Within PET-OMAD-S (machine-learned potential), Zr4Ag4Si5Ge3 (space group I-42m) is found to have a conventional cell volume of 540.9 Å³, a number of atoms in the cell of 32 and a volume per atom of 16.90 Å³.
Au4BC (space group P4/mmm) was studied in OFR2, where its volume of the conventional unit cell equals 89.31 Å³, its number of formula units Z equals 1 and its volume per atom equals 14.88 Å³.
Within DFT-PBE, LaIr2 (space group Fd-3m) is found to have a unit cell volume (Z = 8) of 463.1 Å³.
Within r2SCAN+U, Sr4MnPdO8 (space group Cmmm) is found to have a volume of the unit cell of 373.2 Å³ and a number of formula units Z of 2.
KIrIO6 (space group P312) was studied in DFT-r2SCAN, where its cell volume equals 140.9 Å³ and its number of atoms in the cell equals 9.
Within PET-OMAD-S (machine-learned potential), CuPt-ordered InGaAs2 (space group R3m) is found to have a conventional cell volume (hexagonal axes) of 306.2 Å³ and a number of formula units Z of 3.
Within DFT-PBE, CaV2O6 (space group Fm-3m) is found to have a volume of the unit cell (Z = 4) of 420.6 Å³.
CuGeF6 (space group P-1) was studied in DFT-PBEsol, where its cell volume V equals 96.23 Å³ and its number of atoms in the cell equals 8.
Within r2SCAN+rVV10, ThUSb2As2 (space group I4/mmm) is found to have a unit cell volume (24 atoms) of 614.4 Å³.
Within PBE+U, Li2Cr3TeO8 (space group P6_3mc) is found to have a conventional cell volume (28 atoms) of 304.1 Å³.
InGeTe2 (space group R-3m) was studied in DFT-r2SCAN, where its unit cell volume (hexagonal axes, Z = 3) equals 340.1 Å³ and its volume per atom equals 28.34 Å³.
Within PBEsol+U, SrIrCuZn (space group R3m) is found to have a cell volume (hexagonal axes) of 250.0 Å³ and a number of formula units Z of 3.
CsBiRe2O8 (space group P-3m1) was studied in DFT-PBEsol, where its cell volume (Z = 1) equals 261.2 Å³ and its volume per atom equals 21.77 Å³.
Within DFT-PBEsol, LaPdAl2 (space group Cmcm) is found to have a cell volume V (Z = 4) of 340.8 Å³.
Ba6W3O14 (space group P3) was studied in DFT-PBEsol (remark: doubtful: it relaxed to a cell whose proportions differ from the given one's by over 8%), where its cell volume V equals 416.6 Å³ and its number of atoms in the cell equals 23.
PbTiO2S (space group P4/mmm) was studied in DFT (LDA), where its unit-cell volume equals 73.48 Å³, its number of formula units Z equals 1 and its volume per atom equals 14.70 Å³.
KZnSeF (space group P6_3mc) was studied in DFT-r2SCAN, where its conventional cell volume equals 178.0 Å³ and its number of formula units Z equals 2.
Within DFT-PBEsol, Al8As3N5 (space group I-4m2) is found to have a unit cell volume (32 atoms) of 455.6 Å³ and a volume per atom of 14.24 Å³.
Within r2SCAN+SOC, ordered In0.75Ga0.25As0.75Sb0.25 (space group Pm) is found to have a volume of the conventional unit cell (8 atoms) of 229.1 Å³.
CsRbAu2 (space group I4_1/acd) was studied in DFT-r2SCAN, where its cell volume V equals 2336 Å³ and its number of formula units Z equals 16.
Within MACE-MPA-0 (machine-learned potential), AuAgGa2 (space group Fm-3m) is found to have a unit cell volume (16 atoms) of 290.7 Å³.
Sc2C (space group P-3m1) was studied in DFT (LDA), where its unit-cell volume equals 51.20 Å³, its number of atoms in the cell equals 3 and its volume per atom equals 17.07 Å³.
ZrNb3Co8 (space group P3m1) was studied in DFT-r2SCAN, where its cell volume V (12 atoms) equals 158.9 Å³.
cubic SrZrO3 (space group Pm-3m) was studied in RPBE, where its volume of the conventional unit cell equals 74.55 Å³ and its number of formula units Z equals 1.
Ag2GaBS4 (space group I-4) was studied in DFT-HSE06, where its conventional cell volume (Z = 2) equals 302.2 Å³.
HCrO2 (space group Pm) was studied in DFT-PBEsol, where its volume of the conventional unit cell equals 33.18 Å³ and its number of atoms in the cell equals 4.
Within SevenNet-0 (machine-learned potential), BaCuSn (space group P-6m2) is found to have a cell volume V (3 atoms) of 92.66 Å³.
FeAu7 (space group Im-3m) was studied in DFT-PBE, where its volume of the unit cell (Z = 2) equals 279.0 Å³.
Within PET-OMat-S (machine-learned potential), Mg4PdCu (space group I422) is found to have a unit-cell volume of 223.5 Å³, a number of formula units Z of 2 and a volume per atom of 18.62 Å³.
Within DFT-r2SCAN, Mg2Ag8Ga (space group C2/m) is found to have a unit cell volume of 381.3 Å³ and a number of atoms in the cell of 22.
Within DFT-PBEsol, Cd3HgSe4 (space group P-43m) is found to have a unit cell volume of 227.2 Å³, a number of formula units Z of 1 and a volume per atom of 28.40 Å³.
Within r2SCAN+rVV10, PdSBrCl (space group P-1) is found to have a volume of the unit cell of 187.9 Å³, a number of atoms in the cell of 8 and a volume per atom of 23.49 Å³.